SiY2 [Cmcm, #63] by SevenNet-l3i5 (machine-learned potential) => unit cell volume 310.5 Å³, number of atoms in the cell 12
Pd3Sr2 [Cmce, #64] by MACE-MPA-0 (machine-learned potential) => cell volume 485.6 Å³, number of atoms in the cell 20
F2FeI2Mn [I4_122, #98] by r2SCAN+U => cell volume (Z = 4) 547.7 Å³, volume per atom 22.82 Å³
Be3CaO4 [P-62c, #190] by revPBE => unit cell volume (Z = 2) 163.4 Å³
CuMnO6Rh [C2/c, #15] by r2SCAN+U => conventional cell volume 365.0 Å³, number of formula units Z 4
CsKPdH2 [I4mm] by PET-MAD-S 1.6 (machine-learned potential) => volume of the conventional unit cell 238.3 Å³, number of atoms in the cell 10, volume per atom 23.83 Å³
C5Si7 [P3m1, #156] by Tersoff (force field) => unit-cell volume 139.7 Å³, number of atoms in the cell 12, volume per atom 11.64 Å³
Al2Ga2InN5 [Cm, #8] by PET-MAD-S 1.6+D3(BJ) (machine-learned potential) => unit-cell volume 232.1 Å³, number of formula units Z 2
AgAl5 [P-3m1, #164] by r²SCAN => unit cell volume (Z = 1) 96.89 Å³, volume per atom 16.15 Å³
Al6Co [Immm, #71] by MEAM (force field) => unit cell volume (Z = 2) 211.0 Å³
N5Sc3Y2 [I4/mmm, #139] by PBEsol => unit-cell volume (20 atoms) 250.1 Å³
Ge2Ru [C2/m, #12] by r²SCAN => cell volume V (12 atoms) 186.9 Å³
Mg2O12Sr4TeW [P-1, #2] by r2SCAN+rVV10 => cell volume V 245.2 Å³, number of formula units Z 1
LaPtSiSn [Cmcm, #63] by r²SCAN => unit cell volume 361.6 Å³, number of atoms in the cell 16
FeS5TeV2 [Cm, #8] by rVV10 => unit cell volume 345.5 Å³, number of formula units Z 2, volume per atom 19.20 Å³
Ga3InN3Sb [Cm, #8] by PBEsol => cell volume 296.2 Å³, number of atoms in the cell 16
BrIO2Y2 [P4mm, #99] by MACE-MPA-0+D3(BJ) (machine-learned potential) (remark: doubtful: it relaxed to a cell whose proportions differ from the given one's by over 8%) => unit cell volume 124.9 Å³, number of formula units Z 1
B20 NiSi [P213] by PBE => unit cell volume 92.32 Å³, number of atoms in the cell 8
BrCa2NbO4 [Pbcm, #57] by r²SCAN => volume of the unit cell 539.8 Å³, number of formula units Z 4
C2SiV5 [I4/mcm, #140] by r²SCAN => cell volume (Z = 4) 339.2 Å³
Sc4AlGaN6 [C2/m] by r²SCAN => cell volume V 254.4 Å³, number of formula units Z 2, volume per atom 10.60 Å³
F6NiPd [R-3, #148] by HSE06 => unit cell volume (hexagonal axes) 294.3 Å³, number of atoms in the cell 24
BaCaMo2O8 [I-4] by LDA => conventional cell volume 334.4 Å³, number of atoms in the cell 24
NbW3S4Se4 [Imm2] by GFN1-xTB (tight binding) => unit cell volume 421.9 Å³, number of formula units Z 2